Compound; Space group; Method; Remark; Heat of formation [eV per atom]
Ba3Be3As2PH3; R3; revTPSS; -; -0.8
monoclinic IrTlOCl4; C2/m; r2SCAN+rVV10; -; -0.9
trigonal Ge2Bi2S5; P-3m1; r2SCAN; doubtful: it includes the strain energy of another functional's geometry; -0.3
Sn2TeSe6; P-31m; rev-vdW-DF2; -; -0.2